Simulation summary

formula  space group  case  theory  lattice specific heat at 298 K in the harmonic approximation (r2SCAN) [J/(mol K)]
rhombohedral Ti2CN  #166  -  r²SCAN, harmonic, at constant volume  70.4
LaNi2Al3  P6/mmm  element: Ni  r²SCAN, harmonic, at constant volume  137.4